Simulation summary

## U2PtC2 (space group I4/mmm), (101) surface, ending in U over C
r²SCAN results
vacuum work function: 2.28 eV

## C15 CaNi2 (space group Fd-3m), (100) surface, ending in half a plane of Ca over 2 Ni
r²SCAN results
vacuum work function: 3.02 eV

## Zr9SiAs8(11-26) slab (space group R-3)
r²SCAN results
vacuum work function: 3.69 eV

## MgPdGa (space group Pnma), (100) surface, 11.6 Å film
r2SCAN+rVV10+SOC results
vacuum work function: 3.84 eV

## intermetallic Ta2CrRe(110) slab (space group Fm-3m), no spin
r²SCAN results
vacuum work function: 4.71 eV

## LaRh3B (space group Pm-3m), (110) surface, ending in LaRhB over 2 Rh
r²SCAN results
vacuum work function: 2.82 eV

## CoAsP (space group P21/c), (100) surface, no spin
r²SCAN results
vacuum work function: 5.13 eV

## platinum lead selenide (Pt3Pb2Se2) (space group Cmcm), (010) facet, top layer PtSe2, then Pb
r²SCAN results
vacuum work function: 4.45 eV

## intermetallic Sc3ZrAl8(0001) slab (space group R3m), top layer 3 Al, then Sc, Al and Zr
r²SCAN results
vacuum work function: 4.53 eV

## manganese cobalt telluride (MnCoTe2) (space group P-4m2), freestanding sheet, 3 layers
DFT-LDA results
remark: doubtful: the cells may be in different spin or electronic states, so their differences needn't come from the stated change
vacuum work function: 4.52 eV

## Fe5Si2B(100) slab (space group I4/mcm), top layer Fe, then Si
r²SCAN results
vacuum work function: 4.64 eV

## magnesium platinum germanide (Mg2Pt5Ge) (space group Pbam), (041) facet
r²SCAN results
vacuum work function: 4.76 eV

## Hf3NbC4 (space group R-3m), (0001) surface, ending in half a plane of Nb over C
r²SCAN results
vacuum work function: 2.99 eV

## strontium scandium phosphide (SrScP), (100) surface slab, about 10 Å thick (on the ordered crystal's own axes)
r²SCAN results
vacuum work function: 3.19 eV

## intermetallic Cr3Rh(111) slab (space group Pm-3n), top layer half a layer of Cr, then Rh
r²SCAN results
vacuum work function: 4.06 eV

## intermetallic FeIr4(121) slab (space group I4/m), top layer FeIr4, then FeIr4
r²SCAN results
vacuum work function: 5.31 eV

## nickel boride (Ni7B3) (space group P6_3mc), (10-11) facet, top layer B, then 3 Ni and 2 Ni
r²SCAN results
vacuum work function: 4.89 eV

## MgTi2CN2(01-12) slab (space group P-3m1)
GGA-PBEsol results
vacuum work function: 3.98 eV

## WC-type niobium nitride(10-11) slab, top layer N, then Nb
r²SCAN results
vacuum work function: 3.30 eV
experiment: NbN (phase not stated): work function 3.92 eV

## intermetallic MgPd4Au3(001) slab (space group I4/mmm), top layer 2 Au, then 2 Pd
r²SCAN results
vacuum work function: 5.28 eV

## iridium silicide (Ir2Si3) (space group R-3c), (01-12) facet
r²SCAN results
vacuum work function: 4.50 eV

## intermetallic SrRhBi(010) slab (space group P2_1/m), 6.8 Å film
GGA-PBEsol results
vacuum work function: 3.43 eV

## Y3Sb2Te(10-10) slab (space group P-3m1), 11.2 Å film
HSE results
vacuum work function: 3.98 eV

## ScZrZn2, (010) film, about 14 Å thick ({110} on the underlying cubic axes), with Li for the outermost Sc
r²SCAN results
vacuum work function: 4.00 eV